Calculated properties

Compound & Symmetry & Method & Result \\
\hline
InAlS$_{2}$ & C2/c, no. 15 & HSE06 & unit cell volume (64 atoms) 1662 Å³ \\
Fe$_{2}$Co$_{4}$CdSi & R$\bar{3}$m, no. 166 & PET-OMat-S (machine-learned potential) & unit cell volume (hexagonal axes, Z = 3) 290.9 Å³ \\
PbSi$_{4}$C & Imm2, no. 44 & GGA-PBEsol & unit cell volume 228.4 Å³; number of atoms in the cell 12 \\
KCd$_{4}$Sb$_{3}$ & P4/mmm, no. 123 & HSE06 & unit cell volume 251.7 Å³; number of atoms in the cell 8 \\
Ca3Co2V3O12 & C2/c & r2SCAN+U & unit cell volume 1925 Å³; number of formula units Z 8; volume per atom 12.03 Å³ \\
LaCo$_{2}$Zn$_{9}$ & I4$_{1}$/amd, no. 141 & r²SCAN & unit cell volume (48 atoms) 730.6 Å³ \\
marcasite-type FeP2 & Pnnm & PET-OMat-S (machine-learned potential) & unit cell volume 76.08 Å³; number of formula units Z 2 \\
Ge2Si & C2/m & r²SCAN & unit cell volume 261.7 Å³; number of formula units Z 4 \\
Li$_{4}$MnTiO$_{6}$ & C2, no. 5 & r2SCAN+U & unit cell volume (24 atoms) 205.0 Å³ \\
SrCd$_{2}$Sb$_{2}$ & P$\bar{3}$m1, no. 164 & r²SCAN & unit cell volume (Z = 1) 153.9 Å³ \\
Mg$_{6}$Ni$_{5}$O$_{12}$ & P3$_{1}$, no. 144 & r2SCAN+U & unit cell volume 650.7 Å³; number of atoms in the cell 69 \\
V$_{5}$WFe$_{4}$ & P4/mmm, no. 123 & PET-OMat-S (machine-learned potential) & unit cell volume 125.4 Å³; number of atoms in the cell 10; volume per atom 12.54 Å³ \\
NiAs-type magnesium selenide & P6$_{3}$/mmc, no. 194 & WC & unit cell volume (Z = 2) 83.64 Å³ \\
LaZrSbO$_{6}$ & P312, no. 149 & GGA-PBEsol & unit cell volume (Z = 1) 129.4 Å³ \\
tetragonal rutile tin dioxide & - & LAK & unit cell volume (Z = 2) 73.98 Å³ \\
B1 scandium nitride & - & r²SCAN & unit cell volume 91.64 Å³; number of formula units Z 4; volume per atom 11.45 Å³ \\
CsTeO3 & I4mm & r²SCAN & unit cell volume 376.4 Å³; number of atoms in the cell 20 \\
trititanium aluminide (Ti$_{3}$Al) & P6$_{3}$/mmc, no. 194 & LDA & unit cell volume (Z = 2) 124.8 Å³ \\
RbK2SbF6 & R3, #146 & r²SCAN & unit cell volume (hexagonal axes, 30 atoms) 578.4 Å³; volume per atom 19.28 Å³ \\
WSnS$_{4}$ & P3m1, no. 156 & LDA & unit cell volume 116.2 Å³; number of atoms in the cell 6 \\
HfZr$_{2}$VAl$_{3}$ & P$\bar{6}$m2, no. 187 & r²SCAN & unit cell volume (Z = 1) 128.9 Å³ \\
ZrTiAs$_{2}$ & P6$_{3}$mc, no. 186 & r²SCAN & unit cell volume 151.0 Å³; number of atoms in the cell 8 \\
Si$_{4}$Ge$_{3}$C & P$\bar{4}$3m, no. 215 & GGA-PBE & unit cell volume (Z = 1) 148.7 Å³ \\
HfZrO4 & P-421m & GGA-PBEsol & unit cell volume (12 atoms) 151.1 Å³ \\